Simulation summary

orthorhombic SrZn2O3 (strontium zinc oxide) in Immm, hole carriers
functional: r²SCAN + spin-orbit coupling
Seebeck coefficient at 900 K (doping 1e+18 per cm³): 764 μV/K
Seebeck coefficient at 900 K (doping 1e+19 per cm³): 566 μV/K
Seebeck coefficient at 900 K (doping 1e+20 per cm³): 368 μV/K
Seebeck coefficient at 900 K (doping 1e+21 per cm³): 173 μV/K

orthorhombic BaAgAuSe2 (barium silver gold selenide) in Cmme, electron transport
functional: HSE06 + spin-orbit coupling
Seebeck coefficient at 900 K (doping 1e+18 per cm³): -660 μV/K
Seebeck coefficient at 900 K (doping 1e+19 per cm³): -464 μV/K
Seebeck coefficient at 900 K (doping 1e+20 per cm³): -272 μV/K
Seebeck coefficient at 900 K (doping 1e+21 per cm³): -114 μV/K